Calculated properties

With r2SCAN, we obtain for barium magnesium hydride (Ba2MgH6) [#164] a unit cell volume of 126.9 Å³, a number of atoms in the cell of 9 and a volume per atom of 14.10 Å³.

Calculations on B2 O6 Pb1 Sr1 [#148] with r2SCAN yield a unit cell volume (hexagonal axes, Z = 3) of 379.5 Å³ and a volume per atom of 12.65 Å³.

Calculations on MnRhZn intermetallic [#8] with r2SCAN yield a unit cell volume of 82.50 Å³, a number of atoms in the cell of 6 and a volume per atom of 13.75 Å³.

Calculations on Al1 B2 In3 N6 [#8] with r2SCAN yield a unit cell volume of 267.5 Å³ and a number of formula units Z of 2.

With HSE06, we obtain for Rb2SnCd2Te4 [C2/m] a unit cell volume (18 atoms) of 667.6 Å³ and a volume per atom of 37.09 Å³.

With PBEsol, we obtain for calcium tin selenide (CaSnSe2) [#123] a unit cell volume of 103.8 Å³ and a number of atoms in the cell of 4.

Calculations on LiTcO4 [P21/c] with r2SCAN yield a unit cell volume (Z = 4) of 424.3 Å³.

With LDA, we obtain for Cl1 Li2 Rb1 Se1 [#107] a unit cell volume (10 atoms) of 220.1 Å³.

Calculations on gold indium boride (Au2In2B) [#71] with PBEsol yield a unit cell volume (10 atoms) of 187.1 Å³ and a volume per atom of 18.71 Å³.

With r2SCAN+rVV10, we obtain for C22H12N2 [#14] a unit cell volume (Z = 2) of 702.7 Å³.

Calculations on lanthanum zinc germanide (La2Zn3Ge) [#25] with r2SCAN yield a unit cell volume (6 atoms) of 140.6 Å³ and a volume per atom of 23.44 Å³.

With HSE06, we obtain for Cs2KAgF6 [Fm-3m] a unit cell volume (40 atoms) of 804.0 Å³.

With HSE06, we obtain for Ga2AlN2Sb [P3m1] a unit cell volume of 97.25 Å³ and a number of formula units Z of 1.

With PET-OMat-S (machine-learned potential), we obtain for Au12ZnCu3 [Im-3m] a unit cell volume (Z = 2) of 532.3 Å³.

With PBE, we obtain for CuAu I a unit cell volume of 30.01 Å³ and a number of atoms in the cell of 2.

Calculations on Nd1 O1 P1 Zn1 [#129] with r2SCAN yield a unit cell volume (Z = 2) of 140.4 Å³.

Calculations on iridium copper sulfide (IrCuS4) [#65] with HSE06 (remark: doubtful: it relaxed to a cell whose proportions differ from the given one's by over 8%) yield a unit cell volume (12 atoms) of 226.6 Å³.

Calculations on niobium molybdenum nitride (NbMoN2) [#187] with PET-OMat-S (machine-learned potential) yield a unit cell volume (Z = 1) of 42.50 Å³ and a volume per atom of 10.62 Å³.

Calculations on NaFeO2 [I-42d] with r2SCAN+U yield a unit cell volume (Z = 4) of 215.2 Å³ and a volume per atom of 13.45 Å³.

Calculations on TaTiW2 intermetallic [#44] with MACE-MPA-0 (machine-learned potential) yield a unit cell volume of 133.1 Å³ and a number of formula units Z of 2.

Calculations on LaEuO2S [P3m1] with r2SCAN yield a unit cell volume of 93.60 Å³ and a number of atoms in the cell of 5.

Calculations on barium strontium telluride (BaSr3Te4) [#65] with r2SCAN yield a unit cell volume of 628.6 Å³ and a number of formula units Z of 2.

Calculations on CaPdAuP2 [I-4m2] with PET-OMat-S (machine-learned potential) yield a unit cell volume of 180.8 Å³ and a number of atoms in the cell of 10.

With N12, we obtain for indium sulfide (In3S2) [#12] a unit cell volume of 241.7 Å³ and a number of formula units Z of 2.

With PBEsol, we obtain for Nb7Au intermetallic [#229] a unit cell volume (16 atoms) of 276.1 Å³ and a volume per atom of 17.25 Å³.

With r2SCAN, we obtain for lithium platinum antimonide (Li5Pt3Sb3) [#156] a unit cell volume (Z = 1) of 200.5 Å³.

With HSE06, we obtain for MgCuInSn intermetallic [#156] a unit cell volume of 89.02 Å³ and a number of formula units Z of 1.

Calculations on TiTa2W8 [C2/m] with r2SCAN+SOC yield a unit cell volume of 356.3 Å³, a number of formula units Z of 2 and a volume per atom of 16.20 Å³.

Calculations on Nb2Rh2In intermetallic [#139] with r2SCAN+D3(BJ)-ATM yield a unit cell volume (10 atoms) of 166.3 Å³ and a volume per atom of 16.63 Å³.

Calculations on La2CuZn [Pmm2] with r2SCAN yield a unit cell volume of 98.16 Å³, a number of atoms in the cell of 4 and a volume per atom of 24.54 Å³.

With PBE, we obtain for barium strontium hafnium oxide (Ba2SrHf3O9) [#123] a unit cell volume (15 atoms) of 220.3 Å³ and a volume per atom of 14.69 Å³.

With r2SCAN, we obtain for rubidium trichlorostannate [#11] a unit cell volume (10 atoms) of 332.9 Å³.